Crystal; Symmetry; Method; Result
ScTa2N3; P63/mmc; r2SCAN; cell volume (Z = 2) 128.6 Å³
A-type Y2O3; P-3m1; vdW-DF2; cell volume (Z = 1) 72.19 Å³
PbZnF6; R-3; r2SCAN+U; cell volume (hexagonal axes, 24 atoms) 331.4 Å³
Cr3MoO12; I4mm; PBEsol; cell volume (32 atoms) 452.9 Å³
L10 NiPt; P4/mmm; MACE-MPA-0 (machine-learned potential); cell volume (Z = 1) 26.79 Å³
LaFeGe2O7; P21/c; r2SCAN+U; cell volume (Z = 4) 570.7 Å³
Zr2Al4C5; R-3m; r2SCAN+rVV10; cell volume (hexagonal axes, Z = 3) 395.3 Å³
HgAlCl5; P-1; r2SCAN+rVV10; cell volume (Z = 2) 393.0 Å³
Rb2SiGeH6; Pm; SCAN+rVV10; "cell volume 177.6 Å³; number of formula units Z 1; volume per atom 17.76 Å³"
GaAlP2; P-4m2; optB88-vdW; "cell volume 85.13 Å³; number of formula units Z 1"
Fe3O4; P21/m; r2SCAN+U; "cell volume (28 atoms) 306.6 Å³; volume per atom 10.95 Å³"
NbTi2C2Si; P-6m2; PET-OMat-S (machine-learned potential); "cell volume 149.5 Å³; number of formula units Z 2"
Ca3BiBrCl2; P4/mmm; vdW-DF2; cell volume (Z = 1) 234.1 Å³
YPt2Si2; P4/nmm; r2SCAN; cell volume (10 atoms) 171.5 Å³
OsHCl6; P-1; r2SCAN+rVV10; "cell volume (8 atoms) 177.7 Å³; volume per atom 22.21 Å³"
CaMgV2O4; R-3m; r2SCAN; cell volume (hexagonal axes, 24 atoms) 252.7 Å³
TlC4O2F2; P-1; r2SCAN+rVV10; "cell volume 228.1 Å³; number of formula units Z 2"
Ti3MnFe4Co4Si4; Fm-3m; r2SCAN; cell volume (Z = 8) 1444 Å³
Sc12Ir2Te3Se; P-6; r2SCAN; "cell volume 391.2 Å³; number of formula units Z 1"
AlSb; -; PET-MAD-S 1.6 (machine-learned potential); "cell volume 236.6 Å³; number of atoms in the cell 8"
Ta3Ga; Pm-3n; AM05; "cell volume 134.7 Å³; number of atoms in the cell 8"
NbSe2F; Amm2; PBEsol; cell volume (Z = 4) 422.8 Å³
Ca2CrPt4Ge3; P-4m2; r2SCAN; "cell volume 185.4 Å³; number of formula units Z 1"
NaSr4B3N6; Im-3m; r2SCAN; "cell volume 427.8 Å³; number of atoms in the cell 28"
Pb2MgWO6; C2; r2SCAN; cell volume (Z = 2) 255.0 Å³
vacancy-ordered double perovskite Rb2SeBr6; Fm-3m; PBEsol; "cell volume 1149 Å³; number of formula units Z 4"
BaFe2TiO6; R3; SevenNet-0 (machine-learned potential); "cell volume (hexagonal axes) 369.8 Å³; number of atoms in the cell 30"
Sr2GaNbO6; I4/m; r2SCAN+rVV10; "cell volume 243.2 Å³; number of formula units Z 2; volume per atom 12.16 Å³"
V2Se; P4/nmm; r2SCAN+rVV10; "cell volume 95.34 Å³; number of atoms in the cell 6"
Na2LiNi3O6; P-1; r2SCAN+U; "cell volume 112.9 Å³; number of atoms in the cell 12; volume per atom 9.410 Å³"
CuHg2GaTe2SeS; P1; vdW-DF3-opt1; cell volume (8 atoms) 216.6 Å³
FeIn2Ga2O6N; P63mc; r2SCAN+U; cell volume (Z = 2) 278.2 Å³